With r2SCAN, we obtain for CaSe5Y4 (I4/m) (remark: metallic, and in good metals electrons carry most of the heat) a B/G of 1.92, a speed of longitudinal sound waves of 4.92 km s⁻¹, a vt of 2.73 km s⁻¹, an average elastic wave velocity vm of 3.04 km s⁻¹, a Debye temperature of 313 K and a theoretical minimum κL of 0.69 W m-1 K-1.